Computed values

La2Ni2Zn [Immm] by PBEsol => calculated Eg 0.0 eV